Within DFT (PBEsol), Ca2AuMg (P4/mmm) is found to have a V/N of 25.4 Å3/atom.
Pb4Sn2TaSbO13 (P2_1) was studied in r2SCAN meta-GGA, where its V/N equals 14.3 Å3/atom.
Within r2SCAN+rVV10, Zr4AgCu (Cmmm) is found to have a V/N of 20.2 Å3/atom.
Within HSE06 hybrid DFT, La2BCl (R-3m) is found to have a V/N of 26.1 Å3/atom.